We ran HSE06 (on a learned potential's structures, which DFT didn't relax again where its forces were small, with any size correction from that potential's own relaxations, and in HSE06's lattice) on Hg2NiTeO6 (R-3) (remark: here with no correction for the supercell's size) and found that its activation energy for oxygen migration by the vacancy mechanism along the most favourable path, calculated with HSE06 is 1.51 eV.